Calculated properties

Calculations on RbCsPtC₂ (space group P3m1) with PET-MAD-S 1.6 (machine-learned potential) yield an arithmetic mean of the Voigt and Reuss shear moduli of 13.36 GPa, a Hill Young's modulus E_H of 35.95 GPa, a stiffness matrix element C11 of 36.73 GPa, a stiffness matrix element C12 of 26.90 GPa, a stiffness matrix element C13 of 10.10 GPa and a stiffness matrix element C33 of 261.2 GPa.

With r2SCAN, we obtain for NiTi₄S₈ (space group R3̄m) an E_f of -1.35 eV/atom.

Calculations on phosphorus dissolved at low concentration in ThRh₂Ge₂ (space group I4/mmm) with r2SCAN (remark: it replaces Ge; with a chemical potential of -0.73 eV for the replaced atom) yield a dissolution energy from the elemental solute of -1.34 eV.

Calculations on C₁₇H₁₇N₃Zn (space group C2/c) with r2SCAN+rVV10 shifted to the HSE06 gap yield a calculated absorption onset relative to the band gap of 0.02 eV, a photon energy at which the direct absorption coefficient reaches 10 μm⁻¹ of 2.73 eV, a direct absorption coefficient at 589 nm of 0.00 per μm and a photovoltaic efficiency limit of a 0.5 μm film from direct optical transitions of 8.3 %.

With r2SCAN+rVV10, we obtain for the (21-30) surface of KGaAl2SnP4 (space group P63mc) an E_vac − E_VBM of 4.16 eV.

Calculations on Ni₅Ga₂Al (space group Cmmm) with r2SCAN yield a nearest-neighbour bond length d(Ni–Al) of 2.39 Å and a nearest-neighbour bond length d(Ni–Ga) of 2.46 Å.

Calculations on holes in La₂MgSnO₆ (space group P2₁/c) with HSE06 + SOC yield a thermopower at 600 K for a doping level of 1e+18 cm⁻³ of 729 μV/K, a thermopower at 600 K for a doping level of 1e+19 cm⁻³ of 531 μV/K, a thermopower at 600 K for a doping level of 1e+20 cm⁻³ of 340 μV/K and a thermopower at 600 K for a doping level of 1e+21 cm⁻³ of 182 μV/K.

Calculations on ZrAg₂ (space group I4/mmm) with r2SCAN yield a density of states at the Fermi level of 0.29 per eV per atom.

With r2SCAN+SOC, we obtain for TaMo3 (space group P4/mmm) an average DOS within approximately ±0.4 eV of the Fermi level of 0.501 states/eV per atom.

Calculations on CaCr₂Se₄ (space group P2/m) with r2SCAN yield an effective mass of holes at 5° to the bc-plane normal of 0.63 m_0, a hole eff. mass (b direction) of 1.7 m_0 and a m_h* (5° from c) of 2.3 m_0.

Calculations on KOsOF₄ (space group C2/m) with r2SCAN yield an average volume per atom of 14.2 Å3/atom.

Calculations on NiAgBi₂ (space group P3̄m1) with r2SCAN yield a principal EFG component V_zz at the Bi site of 12.2 ×10²¹ V/m², an asymmetry parameter η of the Bi EFG tensor of 0.00, a magnitude of e²qQ/h at the Bi site of 124 MHz and a highest ν_NQR(Bi) of 20.7 MHz.

With r2SCAN, we obtain for the (110) surface of Sc4ZrRh (space group C2/m) (6.3 Å film) a surface energy of 1.55 J m-2.

Calculations on BaCaBr4 (space group P2/c) with r2SCAN+rVV10 yield an average net Bader charge per Ba atom of 1.58 e, an average net Bader charge per Ca atom of 1.57 e and an average net Bader charge per Br atom of -0.79 e.

Calculations on BaIrTeO₆ (space group P312) with r2SCAN yield a bulk modulus K of 99 GPa.

Calculations on ZnSe(110) grown on Si(110), coincidence cell 3 with r2SCAN+rVV10 yield an ideal work of separation of 1.36 J m-2, a shortest interatomic distance across the interface of 2.33 Å and an interface dipole Δ of -0.431 eV.

Calculations on LaAu₁₁Al (space group C2/m) with r2SCAN yield a number of 5d electrons per lanthanum atom in filled states of 2.0, a band center ε_5d − E_F of occupied La states of -3.52 eV, a number of 4f electrons per lanthanum atom in filled states of 0.2, a band center ε_4f − E_F of occupied La states of -2.55 eV, a number of 5d electrons per gold atom in filled states of 9.7 and a band center ε_5d − E_F of occupied Au states of -4.62 eV.

With r2SCAN, we obtain for Cu2Ga2SeS3 (space group C2) a κ_L along a at room temperature (BTE, r2SCAN) of 9.43 W/(m·K), a BTE-calculated b-direction phonon thermal conductivity κ_ph at room temperature in r2SCAN of 8.33 W/(m·K), a lattice thermal conductivity along the c axis at room temperature (BTE, r2SCAN) of 9.34 W/(m·K), a phonon MFP at 50% of cumulative κ_L at room temperature from the Boltzmann transport equation with r2SCAN of 178.3 nm, an average lattice thermal conductivity κ_L at room temperature without isotope scattering (Boltzmann transport equation, r2SCAN) of 9.19 W/(m·K) and a four-phonon scattering rate of heat-carrying phonons normalized to their total rate at room temperature (Boltzmann equation, r2SCAN functional) of 11.5 %.

Calculations on Cd₅S₂Se₃ (space group Cm) with PBEsol yield an E_f of -0.58 eV/atom.

With r2SCAN+rVV10, we obtain for Au₃Sn₂Sb (space group P6₃/mmc) a current spin polarization P (majority minus minority) of 0.00 %, an RMS Fermi velocity v_F,rms of 10.10 10⁵ m/s, a minimum plasma frequency over all directions of 6.60 eV, a ρλ product of 10.8 10⁻¹⁶ Ω m², a (ρλ)_min (best transport axis) of 10.4 10⁻¹⁶ Ω m² and a ρλ along the worst axis of 11.8 10⁻¹⁶ Ω m².

Calculations on Na₂Si₂O₅(102̄) (space group P2₁/c) (top layer Na, then 2 O, from the bulk band edges) with HSE06 yield an E_vac − E_VBM of 7.55 eV.

With r2SCAN, we obtain for Na₄Li₂SnO₅ (space group I4mm) an E above hull of 25 meV atom⁻¹, an atomization energy per atom of 3.85 eV/atom, a mass density of 3.68 g/cm^3 and a SOC-corrected formation energy of -1.770 eV/atom.

With r2SCAN+U, we obtain for TlMn₂SnO₆ (space group P1) a spacing between the uppermost valence band and the next one of like spin of 0.09 eV.

With r2SCAN, we obtain for Ca3LaIn4 (space group P4/mmm) a bandwidth of hyperbolic dispersion of 0.00 eV and a mean interband ε″ (800–2500 nm) of 30.

With r2SCAN, we obtain for the (100) surface of Fe5Al6 (space group Immm) (ending in Fe5Al6 over Fe5Al6) a workfunction of 4.47 eV.

With r2SCAN+rVV10, we obtain for Tl₂PmDyS₄ (space group P2/m) (remark: 4f levels left out) an E above hull of 3 meV atom⁻¹, a mass density of 6.63 g/cm^3 and a SOC-corrected formation energy of -1.678 eV/atom.

Calculations on Li_Hg in HgCdTe₂ (space group P4̄m2) with HSE06 yield an acceptor ionization energy (0/1-) of 0.02 eV and a charge-state transition level (0/1-) under the CBM of 0.70 eV.

Calculations on HfGe₂O₆ (space group C2/c) with r2SCAN yield a bulk modulus K of 90 GPa.

With r2SCAN, we obtain for Sc₃RuZn₈ (space group R3m) a stiffness coefficient c11 of 196 GPa, a stiffness coefficient c12 of 65.1 GPa, a stiffness coefficient c13 of 56.5 GPa, a stiffness coefficient c33 of 177 GPa, a stiffness coefficient c44 of 68.0 GPa and a stiffness coefficient c14 of -2.9 GPa.

Calculations on NaEu(SeO₄)₂ (space group P1̄) with HSE06 yield a calculated lowest direct bandgap of 2.96 eV.

With r2SCAN, we obtain for KScH2As2O8 (space group C2/c) a stiffness coefficient c44 of 22.7 GPa, a stiffness coefficient c55 of 22.5 GPa, a stiffness coefficient c66 of 36.3 GPa, a stiffness coefficient c15 of -4.6 GPa, a stiffness coefficient c25 of 1.9 GPa and a stiffness coefficient c35 of -10.4 GPa.

Calculations on Al₂V₄O₁₃ (space group C2/m) with r2SCAN+U (remark: without LO-TO splitting) yield a maximum zone-center phonon frequency (no LO-TO splitting) of 1052 cm-1.